Formula  Symmetry  Theory  Net magnetic moment [μB per formula unit]
KMo3Te9  Cm  r2SCAN+rVV10  0.00
Gd6NpO12  R-3  r2SCAN meta-GGA  1.00